According to r2SCAN with HSE06 band edges, AlSb (110) with a Re overlayer (remark: this method failed a lab check: a barrier's change between two contacts on one III–V crystal; this method failed a lab check: a barrier's change between two nitrides or other such compounds on Si or Ge) has a Schottky barrier height for electrons of 0.805 eV and a Schottky barrier height for holes of 0.766 eV.